Calculated properties

trigonal B$_7$ClFe$_3$O$_{13}$ boracite
functional: r²SCAN+U
shear modulus: 87.9 GPa
Young's modulus: 220 GPa
Poisson ratio: 0.25
density: 3.56 g/cm³
hydrostatic bulk modulus: 145 GPa
universal anisotropy index: 0.11
experimental value: density 3.44 g/cm³ (congolite, X-ray)